Crystal; Symmetry; System; Functional; Remark; Result
SrBiO2F; P21/m; at 300 K; r2SCAN meta-GGA; -; "frequency below which heat is carried in 100 nm grains (50%) 54 cm-1; frequency below which heat is carried in 100 nm grains (90%) 334 cm-1"
rhombohedral RhPt8Ga6; R-3; -; r2SCAN meta-GGA; -; states at Fermi level with spin-orbit coupling 0.35 per eV per atom
MgHg2ZnSe4; R3m; +2.4% uniaxial strain along [0001]; HSE06 hybrid DFT; -; calculated band gap 0.87 eV
anti-Ruddlesden–Popper Ca4Bi2O; -; Li on the Ca site (Li_Ca), on the 4c site with fractional coordinates (0, 0.5, 0); DD-RSH-CAM; -; "transition level above valence band (0/-1) 0.00 eV; transition level below conduction band (0/-1) 1.55 eV"
orthorhombic InSbS3; Pnma; Sn on the Sb site (Sn_Sb); DD-RSH-CAM; further charges may be stable; "transition level above valence band (+1/-1) 0.92 eV; transition level below conduction band (+1/-1) 1.32 eV"
C14H8S2; P21/c; -; r2SCAN+rVV10; -; "mean Bader charge (C) -0.07 e; mean Bader charge (H) 0.06 e; mean Bader charge (S) 0.27 e"
orthorhombic YRhSi2; Cmcm; -; r2SCAN meta-GGA; -; bulk modulus 133 GPa
monoclinic Ti10O13; C2/m; -; r2SCAN+U; -; "states at the Fermi level per eV per atom of its element (Ti 3d) 0.18; states at the Fermi level per eV per atom of its element (O 2p) 0.017"
hexagonal Y3Zr4Rh6B8; P6/mmm; -; r2SCAN meta-GGA; -; formation energy -0.83 eV per atom
rhombohedral AlCr3O6; R3; -; r2SCAN meta-GGA; -; "density 4.95 g/cm³; cohesive energy 5.75 eV/atom"
hexagonal Cr3TeSe2; P6_3/mmc; -; PBEsol+DMFT at 600 K with a fixed double counting, paramagnetic; -; "paramagnet's gap by DMFT 0.0 eV; largest instantaneous local moment along one axis by DMFT 4.36 μB; paramagnet's largest lasting local moment along one axis by DMFT 4.27 μB"
monoclinic FrBiO2; C2/c; -; HSE06 hybrid DFT; -; calculated band gap 3.43 eV
cubic BaSrInVO6; F-43m; -; optB88-vdW; doubtful; hole mass (harmonic mean over directions) 1.270 m_e
V3BN; Pnma; -; r2SCAN with the coupling to phonons; -; Sommerfeld coefficient γ in r2SCAN, with any correction for spin-orbit coupling 8.76 mJ/(mol K²)
Bi0.375La0.625VO4; I4_1/amd; chemically disordered alloy; r2SCAN meta-GGA; -; volume 14.9 Å³ per atom
rhombohedral La2PtAl6Si4; R-3m; -; r2SCAN meta-GGA; -; states at the Fermi level 0.24 per eV per atom
MnWSiS6; I222; -; r2SCAN+rVV10; -; volume 25.2 Å³ per atom
Cs2Au2Se3; C2/c; -; r2SCAN+rVV10; -; "electron mass (at 11° from the normal to the bc plane) 0.43 m_e; electron mass (at 11° from c) 1.5 m_e; electron mass (along b) 19 m_e"
cubic Sr3Ni4Ge4; I-43m; -; r2SCAN meta-GGA; metallic, and in good metals electrons carry most of the heat; "bulk over shear modulus 1.67; longitudinal sound speed 4.91 km/s; transverse sound speed 2.84 km/s; mean sound speed 3.15 km/s; Debye temperature 351 K; minimum lattice thermal conductivity 0.82 W/(m K)"
Pd2P2O7; C2/c; at 300 K; r2SCAN meta-GGA; -; "cubic forces at classical thermal displacements percent of harmonic 13; four phonon percent of heat carrying phonons scattering 28; tunnelling percent of conductivity 4"
rhombohedral NaLaTe2; R-3m; -; HSE06 hybrid DFT; -; calculated band gap 2.09 eV
hexagonal Sr2Mg6Au3; P-62m; -; r2SCAN meta-GGA; -; "field gradient Vzz (Sr) -1.23 ×10²¹ V/m²; field gradient's asymmetry (Sr) 0.00; quadrupole coupling size (Sr) 9.10 MHz; highest NQR line (Sr) 1.52 MHz"
tetragonal Sr2Pd4BiSb3; P-4m2; Mössbauer signal from 121Sb nuclei; r2SCAN meta-GGA; -; mean isomer shift against InSb 0.79 mm/s
orthorhombic Y4N2S3; Pnnm; C on the N site (C_N); r2SCAN with HSE06 band edges; -; "unpaired electrons (charge +3) 0.00; unpaired electrons (charge +2) 1; unpaired electrons (charge +1) 0.00; unpaired electrons (charge -1) 0.00"
trigonal ordered In0.25Ga0.5Al0.25As; P3m1; -; HSEsol; -; calculated smallest direct gap 0.985 eV
monoclinic Re2PCl13; P2_1/m; -; r2SCAN+rVV10 shifted to the HSE06 gap; -; "onset of direct absorption at 1 per μm 2.85 eV; calculated onset above band gap 0.08 eV; onset of direct absorption at 10 per μm 3.64 eV; direct absorption at 589 nm 0.00 per μm; efficiency of an ideal solar cell 0.5 μm thick by direct absorption 6.1 %"
cubic Gd3Ni6Ga2; Im-3m; -; r2SCAN meta-GGA; -; "log moment slope with log volume 0.05; hydrostatic bulk modulus 108 GPa"
monoclinic Rb2DyYS4; P2/m; -; r2SCAN+rVV10 shifted to the HSE06 gap; 4f levels left out; "onset of direct absorption at 1 per μm 3.87 eV; calculated onset above band gap 0.65 eV; onset of direct absorption at 10 per μm 3.94 eV; direct absorption at 589 nm 0.00 per μm; efficiency of an ideal solar cell 0.5 μm thick by direct absorption 0.1 %"
monoclinic C8H8BF2LiN2O4; P2_1/m; -; r2SCAN+rVV10; -; "elastic constant (C11) 24.2 GPa; elastic constant (C12) 11.6 GPa; elastic constant (C13) 16.3 GPa; elastic constant (C22) 27.8 GPa; elastic constant (C23) 10.2 GPa; elastic constant (C33) 19.6 GPa"
Mo2N(001) (anti-anatase type) covered by Co(0001); -; -; r2SCAN+rVV10; -; spacing 2.14 Å
ScMgZr2O; P4/mmm; -; r2SCAN meta-GGA; -; "unscreened plasma energy of free electrons 3.48 eV; least unscreened plasma energy over polarisations 3.20 eV; lowest plasmon 8.72 eV; sunlight absorbed by an opaque piece 45 %; daylight through a 10 nm film 27 %; width of hyperbolic range 0.00 eV"
orthorhombic-I ZrO2; -; C on the O site (C_O), on the 8c site with fractional coordinates (0.0, 0.02, 0.74); r2SCAN with HSE06 band edges; -; "zero phonon line (electron capture at charge +4) 2.72 eV; relaxation energy (electron capture at charge +4) 1.21 eV; mean phonon energy (electron capture at charge +4) 81 meV; lower bound on the Huang Rhys factor (electron capture at charge +4) 15.0; classical barrier to nonradiative capture (electron capture at charge +4) 0.48 eV; emission peak if radiative (electron capture at charge +4) 1.52 eV"